Calculated properties

crystal	space group	theory	remark	total spin moment [μB per formula unit]
CaAlSiH	#156	HSE06	-	0.00
HfMnSb<sub>2</sub>	#164	r²SCAN	-	4.27
CrPt<sub>2</sub>Al<sub>4</sub>	#166	r²SCAN	-	0.00
Ba1 Ni1 O2	Cmcm	r²SCAN+U	-	0.00
C15 ZrFe<sub>2</sub>	-	PBEsol	-	2.91
V<sub>2</sub>O<sub>5</sub> (vanadium pentoxide)	#91	r²SCAN+U	-	0.00
MnHgO<sub>2</sub>	#194	r²SCAN	another spin order may be lower	3.35
BaCd17Pb	R3m	r²SCAN	-	0.00
Fe2Ni3Al	P4/mmm	r²SCAN	-	0.00
YbAuCd	#189	r²SCAN	-	0.00
Cl6 K2 Ni1 V1	R-3	r²SCAN+U	-	5.0
K<sub>2</sub>MnF<sub>5</sub> (potassium pentafluoromanganate(III))	#2	r²SCAN+U+rVV10	the magnetic order is undecided	4.0
Ag5Zn3Al3	P3m1	r²SCAN	-	0.00
YSb<sub>3</sub>S<sub>4</sub>Br<sub>4</sub>	#6	r²SCAN	-	0.00
double perovskite Sr<sub>2</sub>VMoO<sub>6</sub>	-	HSE06	-	0.00
BaAuF	#62	r²SCAN	-	0.00
NaCuZrS<sub>3</sub>	#63	r²SCAN+rVV10	-	0.00
RbRhTe<sub>2</sub>	#194	r²SCAN+rVV10	-	0.00
IrGa<sub>3</sub>	#136	r²SCAN	-	0.00
Ga<sub>3</sub>AlN<sub>4</sub>	#6	HSE06	-	0.00
SnGe<sub>3</sub>Se<sub>4</sub>	#160	r²SCAN+rVV10	-	0.00
Cu<sub>2</sub>TiCl<sub>6</sub>	#148	r²SCAN+rVV10	-	0.00
Hf<sub>2</sub>VN<sub>3</sub>	#71	r²SCAN	-	2.17
Ba<sub>2</sub>Cu<sub>2</sub>F<sub>7</sub>	#2	r²SCAN+U	-	1.00